Calculated properties

Formula & Symmetry & Method & Calculated minimum vertical gap between the valence and conduction bands [eV] \\
\hline
triclinic Br8 K1 Li2 Os1 & P-1, #2 & HSE06 & 1.17 \\